Crystal; Space group; Theory; Ce(III) 5d level depth below EC (est.) [eV]
Sr3La(BO3)3; R-3; r2SCAN+U, at the ground state's structure; 0.61
orthorhombic BaSrSiO4; Pnma; PBEsol, at the ground state's structure; 1.16
monoclinic Gd4O4(BO3)Cl; P21/c; r2SCAN+U, at the ground state's structure; 0.54
RbLuO2; P63/mmc; r2SCAN+U, at the ground state's structure; 0.53